{"compound": "monoclinic Ag2TiO3", "space_group": "C2/c, #15", "method": "HSE06", "p-type Fermi surface complexity factor calculated with the HSE06 hybrid functional": 1.7, "HSE06 hole effective mass along the lightest direction [m0]": 1.58, "HSE06-calculated hole mass mh along the highest-mass direction [m0]": 9.49, "smallest HSE06 direct gap between the top two valence bands near the band edge [eV]": 0.03, "assured hole Fermi surface complexity factor (HSE06)": 1.7, "assured m*_DOS,h (HSE06) [m0]": 4.75}
{"compound": "monoclinic Ag2CdGeS4", "space_group": "Pc, #7", "method": "HSE06", "p-type Fermi surface complexity factor calculated with the HSE06 hybrid functional": 1.6, "HSE06 hole effective mass along the lightest direction [m0]": 1.13, "HSE06-calculated hole mass mh along the highest-mass direction [m0]": 1.67, "smallest HSE06 direct gap between the top two valence bands near the band edge [eV]": 0.01, "assured hole Fermi surface complexity factor (HSE06)": 1.6, "assured m*_DOS,h (HSE06) [m0]": 1.93}